Computed values

V₄SiSb₂ (I4/mcm) was studied in r²SCAN, where its magnetic moment per formula unit equals 0.00 μB.
Within r²SCAN, IrO(OH) (Pmn2₁) is found to have a net magnetic moment of 0.00 μB per formula unit.